Crystal; Space group; Method; Result
AgTiF₆ (silver titanium fluoride); C2; r2SCAN+U; volume of the conventional unit cell (Z = 4) 475.5 Å³
BrLi₇N₂; Cmmm; r2SCAN+rVV10; "volume of the conventional unit cell (20 atoms) 260.2 Å³; volume per atom 13.01 Å³"
Mg₅Pd₄Co intermetallic; P4/mmm; r²SCAN; "unit cell volume 151.7 Å³; number of atoms in the cell 10"
SSeW; P3m1; GFN1-xTB (tight binding); "cell volume V 214.4 Å³; number of atoms in the cell 12; volume per atom 17.86 Å³"
Bi2Te3; R-3m; HSE06+D3; "conventional cell volume (hexagonal axes) 486.0 Å³; number of formula units Z 3; volume per atom 32.40 Å³"
Si3ON3H; P21; r²SCAN; unit cell volume (16 atoms) 188.3 Å³
post-perovskite Ga₂O₃; -; SevenNet-0 (machine-learned potential); "conventional cell volume (20 atoms) 192.5 Å³; volume per atom 9.623 Å³"
BNTcZr; Cmcm; r²SCAN; cell volume (16 atoms) 174.9 Å³